First-principles data

## GeAs₂O₄ (P2₁/c, no. 14), point defect Oᵢ, growth conditions most conducive to defect formation
r2SCAN with HSE06 band edges results
remark: further charges may be stable
formation energy at the VBM for charge state 0: 1.22 eV
formation energy at the VBM for charge state -2: 5.08 eV